Calculations on the molybdenum nitride MoN (space group #187) with r²SCAN with the coupling to phonons yield a Sommerfeld coefficient γ in r2SCAN of 2.85 mJ/(mol K²). With r²SCAN with the coupling to phonons, we obtain for the indium sulfide In11S16 (space group #115) a Sommerfeld coefficient γ in r2SCAN of 13.52 mJ/(mol K²). Calculations on the tantalum niobium carbide Ta2NbC3 (space group #71) with r²SCAN with the coupling to phonons yield a Sommerfeld coefficient γ in r2SCAN of 7.87 mJ/(mol K²). With r²SCAN with the coupling to phonons, we obtain for Ti3VSi4 (space group Pm) a Sommerfeld coefficient γ in r2SCAN of 13.37 mJ/(mol K²).